Crystal, Space group, Functional, Plasma frequency [eV], Rms Fermi velocity [×10⁵ m/s], Resistivity times mean free path [×10⁻¹⁶ Ω m²], Lowest plasma frequency [eV], Highest plasma frequency [eV], Resistivity times mean free path along best axis [×10⁻¹⁶ Ω m²]
CrRh2Al8, #71, r2SCAN meta-GGA, 2.47, 4.55, 40.1, 1.10, 3.83, 18.3
Sr5Ir2Ga5, #12, r2SCAN meta-GGA, 2.78, 3.38, 24.7, 1.75, 3.82, 15.5